CrCePO (P4/nmm) by r2SCAN → Cr-site V_zz 3.19 ×10²¹ V/m², EFG asymmetry parameter η at the Cr site 0.20, magnitude of the Cr quadrupole coupling constant 11.6 MHz, highest-frequency Cr NQR line 5.82 MHz, P-site V_zz -0.99 ×10²¹ V/m², EFG asymmetry parameter η at the P site 0.72